{"formula": "tetragonal CaFeO2", "sg": "I41/amd, no. 141", "xc": "r²SCAN+U", "crystallographic density Dx [g/cc]": 4.42, "energy relative to competing phases [meV atom⁻¹]": 25}
{"formula": "rhombohedral FePSe3", "sg": "R-3, no. 148", "xc": "r²SCAN+rVV10", "crystallographic density Dx [g/cc]": 4.82, "energy relative to competing phases [meV atom⁻¹]": -5, "cohesive energy [eV per atom]": 3.57}
{"formula": "monoclinic Y4C4I3Br", "sg": "Cm, no. 8", "xc": "r²SCAN+rVV10", "crystallographic density Dx [g/cc]": 5.03, "energy relative to competing phases [meV atom⁻¹]": 4, "cohesive energy [eV per atom]": 5.62, "N(EF) [per eV per atom]": 0.33}
{"formula": "orthorhombic PbSbO2Br", "sg": "Cmcm, no. 63", "xc": "r²SCAN+rVV10", "crystallographic density Dx [g/cc]": 7.45, "energy relative to competing phases [meV atom⁻¹]": -64, "cohesive energy [eV per atom]": 4.01}
{"formula": "orthorhombic AgCoF3", "sg": "Cmmm, no. 65", "xc": "r²SCAN+U", "crystallographic density Dx [g/cc]": 6.06}
{"formula": "Ir3Be4B", "sg": "Cmmm", "xc": "PBE", "crystallographic density Dx [g/cc]": 12.48, "energy relative to competing phases [meV atom⁻¹]": 112, "cohesive energy [eV per atom]": 5.77, "N(EF) [per eV per atom]": 0.27}
{"formula": "K5InSn3", "sg": "P21/m", "xc": "r²SCAN", "crystallographic density Dx [g/cc]": 2.98, "energy relative to competing phases [meV atom⁻¹]": 14, "cohesive energy [eV per atom]": 2.11}
{"formula": "scheelite-type ZrGeO4", "xc": "r²SCAN", "crystallographic density Dx [g/cc]": 6.02, "energy relative to competing phases [meV atom⁻¹]": -15, "cohesive energy [eV per atom]": 6.29}
{"formula": "monoclinic Ga2S3", "xc": "r²SCAN", "crystallographic density Dx [g/cc]": 3.56, "energy relative to competing phases [meV atom⁻¹]": -32, "cohesive energy [eV per atom]": 3.72, "lab value": "density 3.65 g/cm³ (298 K), cohesive energy 3.92 eV per atom (heats of formation)"}
{"formula": "tetragonal Li2MnBr4", "sg": "I41/amd, no. 141", "xc": "r²SCAN+U+rVV10", "crystallographic density Dx [g/cc]": 3.96, "energy relative to competing phases [meV atom⁻¹]": 14}
{"formula": "orthorhombic C2H2N2Se", "sg": "Cmcm, no. 63", "xc": "r²SCAN+D4", "crystallographic density Dx [g/cc]": 2.38, "energy relative to competing phases [meV atom⁻¹]": 368}
{"formula": "FeCrF6", "sg": "P21/c", "xc": "r²SCAN+U", "crystallographic density Dx [g/cc]": 3.69, "energy relative to competing phases [meV atom⁻¹]": 6}